{"formula": "α-Sr₂VO₄", "case": "XPS Sr 3d signal, reference: strontium, in space group 225", "xc": "r2SCAN", "initial-state contribution to the core-level shift [eV]": -2.44, "screening contribution to the core-level shift [eV]": 1.46}